{"compound": "scheelite-type europium(II) molybdate", "method": "r²SCAN", "states at the Fermi level [per eV per atom]": 0.23}
{"compound": "TlCu2SnCl8", "space_group": "P-1", "method": "HSE", "sizes of the largest moments within atomic spheres (Cu) [μB]": 0.35}
{"compound": "Nb2AuIn", "space_group": "I4/mmm", "method": "r²SCAN", "states at Fermi level with spin-orbit coupling [per eV per atom]": 0.67}
{"compound": "Sr4Pd5Zn3", "space_group": "P-6m2", "system": "hydrogen interstitial", "method": "r²SCAN", "binding energy of one added H atom [eV]": 0.12, "volume that one added H atom takes up [Å³]": 2.7, "change of the cell's net moment with one H atom added [μB]": 0.00}
{"compound": "La2WN4", "space_group": "Fddd", "method": "r²SCAN", "electronic permittivity": 6.48, "ionic permittivity": 14.4, "refractive index": 2.54, "birefringence": 0.077, "reflectance below the gap": 0.190, "electronic polarisability [Å³ per formula unit]": 18.4}
{"compound": "ordered Ba3As0.5P1.5", "space_group": "R3", "method": "r²SCAN+rVV10", "elastic constant (C15) [GPa]": 0.3}
{"compound": "NbAlF5", "space_group": "Immm", "system": "lattice fixed to that of VAlF5", "method": "mBEEF", "remark": "doubtful: a missing or small moment may come from starting with too little spin, or none", "calculated band gap [eV]": 0.00}
{"compound": "h-boron nitride", "space_group": "P63/mmc", "system": "pair made of beryllium replacing boron and magnesium replacing boron", "method": "HSE", "remark": "Be_B–Mg_B(0) has rearranged away from the named sites", "binding energy (positive if they attract) (Be_B(-1) + Mg_B(+1) → Be_B–Mg_B(0)) [eV]": 1.41}